DFT results

rhombohedral ordered Ge0.1Si0.9 (space group R3m); GFN1-xTB (tight binding); unit cell volume (hexagonal axes) 665.6 Å³; number of atoms in the cell 30
SnBNSe (space group P21); r2SCAN+rVV10; unit cell volume 324.5 Å³; number of atoms in the cell 16; volume per atom 20.28 Å³
tetragonal sodium barium bismuth oxide (NaBa4Bi3O) (space group I4/mcm); r2SCAN+rVV10; unit cell volume (Z = 4) 1299 Å³
triclinic platinum molybdenum telluride (PtMoTe4) (space group P-1); r2SCAN+rVV10; unit cell volume (Z = 4) 620.9 Å³
KTP-type thallium titanyl phosphate; r2SCAN+D3 (remark: D3 may have made this false); unit cell volume (64 atoms) 886.4 Å³
cubic tungsten dioxide (WO2) (space group Fm-3m); r2SCAN+U; unit cell volume (12 atoms) 121.7 Å³
tetragonal Hf2V2GeSi (space group P4mm); DFT (PBEsol); unit cell volume 94.81 Å³; number of formula units Z 1
orthorhombic dicobalt nitride (Co2N) (space group Pbcn); hybrid DFT (HSE06); unit cell volume (12 atoms) 104.0 Å³
hexagonal vanadium nitride (VN) (space group P6_3/mmc); PET-OMat-S (machine-learned potential); unit cell volume 34.34 Å³; number of atoms in the cell 4
orthorhombic intermetallic CsAu3Pb4 (space group Cmcm); DFT (r2SCAN); unit cell volume 984.6 Å³; number of atoms in the cell 32
Cu2CaSnSe3S (space group Cm); DFT (PBEsol); unit cell volume (Z = 2) 387.3 Å³; volume per atom 24.21 Å³
trigonal Ga2AlNAs2 (space group P3m1); PET-OMAD-S (machine-learned potential); unit cell volume 111.8 Å³; number of formula units Z 1; volume per atom 18.63 Å³
WC-type niobium nitride (space group P-6m2); DFT (PBEsol); unit cell volume 21.30 Å³; number of atoms in the cell 2
tetragonal nickel gallium germanide (NiGaGe) (space group P4/nmm); DFT (r2SCAN); unit cell volume (Z = 2) 86.72 Å³
monoclinic intermetallic FeAl4 (space group C2/c); DFT (r2SCAN); unit cell volume 1019 Å³; number of formula units Z 12
hexagonal ZrMoCS (space group P-6m2); MACE-MPA-0 (machine-learned potential); unit cell volume 111.8 Å³; number of atoms in the cell 8
cubic intermetallic CoCuBe6 (space group Fm-3m); DFT (r2SCAN); unit cell volume 274.9 Å³; number of formula units Z 4
monoclinic scandium(III) sulfide (Sc2S3) (space group C2/m); DFT (PBEsol); unit cell volume 412.6 Å³; number of formula units Z 4
monoclinic intermetallic Ca2Pd6Ga (space group C2/m); r2SCAN+rVV10; unit cell volume 320.1 Å³; number of atoms in the cell 18
tetragonal cesium titanium tin chloride (Cs4TiSnCl12) (space group P4/mmm); PET-MAD-S 1.6 (machine-learned potential); unit cell volume (18 atoms) 560.7 Å³
tetragonal intermetallic YCoGa5 (space group P4/mmm); DFT (PBE); unit cell volume 122.2 Å³; number of formula units Z 1
rhombohedral CaAsS3 (space group R-3); r2SCAN+D3(BJ); unit cell volume (hexagonal axes, 30 atoms) 741.2 Å³
trigonal intermetallic Ni3Sn4 (space group P-3m1); PET-OMat-S (machine-learned potential); unit cell volume 135.6 Å³; number of formula units Z 1
tetragonal intermetallic MnRu2In3 (space group P4/mmm); DFT (PBEsol); unit cell volume (6 atoms) 97.87 Å³; volume per atom 16.31 Å³